Calculated properties

Sc2MgRh5Si2 (P4/mbm) by r²SCAN -> E_above_hull 3 meV/atom, cohesive energy of the solid 5.61 eV atom⁻¹, DOS at E_F 0.26 per eV per atom, γ_band 6.0 mJ/(mol K²), density 7.45 g/cm3
Zn₃AuAgCu (P2₁/m, no. 11) by r²SCAN -> E_above_hull 109 meV/atom, cohesive energy of the solid 2.47 eV atom⁻¹, DOS at E_F 0.26 per eV per atom, γ_band 3.72 mJ/(mol K²), density 10.48 g/cm3, heat of formation with spin-orbit effects included -0.043 eV atom⁻¹
Mg4As2O (I4/mmm) by r²SCAN -> vibrational entropy at 50 K 13.3 J/(mol K), vibrational entropy at 100 K 53.9 J/(mol K), vibrational entropy at 200 K 133.0 J/(mol K), vibrational entropy at 298 K 191.8 J/(mol K), vibrational entropy at 600 K 305.9 J/(mol K), vibrational entropy at 1000 K 393.4 J/(mol K)
Cu₂Rb₃F₆ (I4/mmm, no. 139) by r2SCAN+U -> E_above_hull 94 meV/atom, DOS at E_F 0.17 per eV per atom, γ_band 4.5 mJ/(mol K²), density 4.47 g/cm3
GaAgS₂ (R3̄m, no. 166) by r2SCAN, harmonic, at constant volume -> C_V(298 K) from r2SCAN harmonic phonons 93.6 J/(mol K) [measured: GaAgS2 (I-42d): heat capacity = 97.6 J/(mol K) (292 K)]
ordered Ga₀.₅Al₀.₅Sb (I4̄2d, no. 122) by PET-OMAD-S (machine-learned potential) -> lowest optical phonon frequency at Γ (imaginary shown as negative) 59.51 cm-1, directionally averaged linear coefficient of thermal expansion (CTE) at 300 K 5.554 10⁻⁶/K, mode-averaged Grüneisen parameter at T = 300 K 0.600, isobaric heat capacity C_p at T = 300 K 46.74 J/(mol K), absolute entropy at 298.15 K 72.32 J/(mol K)
BaAg2S2 (I4/mmm) by PBEsol -> lowest optical phonon frequency at Γ (imaginary shown as negative) 47.11 cm-1, directionally averaged linear coefficient of thermal expansion (CTE) at 300 K 23.20 10⁻⁶/K, CTE perpendicular to c at 300 K 25.04 10⁻⁶/K, linear expansion coefficient α_∥c at 300 K 19.51 10⁻⁶/K, mode-averaged Grüneisen parameter at T = 300 K 2.459, isobaric heat capacity C_p at T = 300 K 126.35 J/(mol K)
Ba2P2S6 (P21/c) by r2SCAN+rVV10 -> vibrational entropy at 50 K 40 J/(mol K), vibrational entropy at 100 K 109 J/(mol K), vibrational entropy at 200 K 222 J/(mol K), vibrational entropy at 298 K 303 J/(mol K), vibrational entropy at 600 K 463 J/(mol K), vibrational entropy at 1000 K 587 J/(mol K)